| formula | symmetry | method | modulus of rigidity [GPa] | tensile modulus [GPa] |
|---|---|---|---|---|
| Fe-Co-Al compound FeCo$_4$Al$_3$ | P4/mmm | DFT (r2SCAN) | 122 | 299 |